DFT results

According to r²SCAN+rVV10, TlV2Te4 (C2/m) (remark: the magnetic order is undecided) has a magnetic moment of 0.00 μB/formula unit. At the r²SCAN+U level, monoclinic Ti6IrNbO16 (C2/m) shows a magnetic moment of 0.00 μB/formula unit. At the r²SCAN level, tetragonal Mn3Co4Ga (I4/mmm) shows a magnetic moment of 12.15 μB/formula unit. According to r²SCAN+rVV10, Tl2HgO2 (C2/m) has a magnetic moment of 0.00 μB/formula unit.